As measured, Ni1 O4 S1 (Cmcm) has an ordered moment of 2.1 μB (orthorhombic, for Ni, 4.2 K). We ran DFT (LDA) on orthorhombic Ni1 O4 S1 (space group Cmcm, No. 63) and found that its spin moment of Ni is 1.49 μB.